Simulation summary

## Sr2Pt3GaGe4 (#115)
DFT-r2SCAN results
Ga NQCC (absolute value): 24.9 MHz
highest-frequency Ga NQR line: 12.5 MHz

## KNaMgGeO4 (#29)
r2SCAN+rVV10 results
incompressibility: 67 GPa

## CsCu2ICl2 (P21/m), holes
r2SCAN with spin–orbit coupling results
S at carrier concentration 1e+18 cm⁻³ and T = 900 K: 786 μV K⁻¹
S at carrier concentration 1e+19 cm⁻³ and T = 900 K: 588 μV K⁻¹
S at carrier concentration 1e+20 cm⁻³ and T = 900 K: 390 μV K⁻¹
S at carrier concentration 1e+21 cm⁻³ and T = 900 K: 196 μV K⁻¹

## Ta3Ti2W3 (#71)
DFT-r2SCAN results
E_form: -0.04 eV per atom

## C14H20N2O10 (P-1)
r2SCAN with spin–orbit coupling results
magnitude of the valence-band spin splitting: 0.00 meV
α (VB spin splitting): 0.00 eV Å
conduction-band spin splitting: 0.00 meV
SOC-induced spin-splitting parameter α (conduction band): 0.00 eV Å

## ZrNi2Sn (#194), on the lattice of ZrNi2Ge
SCAN results
theoretical band gap: 0.00 eV
observed: unstrained ZrNi2Sn (Heusler, Fm-3m): band gap 0 eV (a metal, no gap)

## In12Sn3Bi (P4/mmm)
DFT-r2SCAN results
n(Sn 5p) per atom summed over filled states: 2.3
barycentre of the filled part of the Sn 5p band referenced to the Fermi energy: -2.96 eV
n(Bi 6s) per atom summed over filled states: 1.8
barycentre of the filled part of the Bi 6s band referenced to the Fermi energy: -10.69 eV
n(Bi 6p) per atom summed over filled states: 3.0
barycentre of the filled part of the Bi 6p band referenced to the Fermi energy: -2.82 eV

## Zn_Ge or Zn_Si at the Si0.5Ge0.5/Si(111) interface, 1.95×10¹⁴ per cm²
DFT-r2SCAN results
remark: the alloy is an ordered stand-in
substitutional impurity energy on the germanium site in the second atomic plane of Si0.5Ge0.5, referenced to the principal interface site: 0.06 eV
substitutional impurity energy on the silicon site in the second atomic plane of Si0.5Ge0.5, referenced to the principal interface site: 0.00 eV
E(Ge site, bulk Si0.5Ge0.5) − E(main interface site): 0.01 eV
E(Si site, bulk Si0.5Ge0.5) − E(main interface site): -0.05 eV